* La6GaSn in P4/mmm, 119Sn Mössbauer spectrum: r2SCAN δ_IS (Sn, rel. to CaSnO₃ or SnO₂) 1.79 mm/s, Sn quadrupole splitting -0.10 mm/s, EFG V_zz (Sn) 1.15 ×10²¹ V/m², EFG asymmetry (Sn) 0.00
* P63/mmc Co(0001) on P63/mmc CrSb(0001): r2SCAN+rVV10 ideal work of separation 2.54 J m⁻², minimum distance across the interface d_min 2.52 angstrom, contact potential difference Φ(film) − Φ(substrate) 1.77 eV
* Al₇Au₄La₃ in C2/m: r2SCAN lightness in the CIE L*a*b* color space 81, redness (a*) -1, colour coordinate b* 3, metric chroma C*_ab 3
* chalcopyrite copper gallium selenide, interstitial Ga, in the growth that favours it most: r2SCAN with HSE06 band edges formation energy ΔE_f with the Fermi level at the center of the bandgap 2.65 eV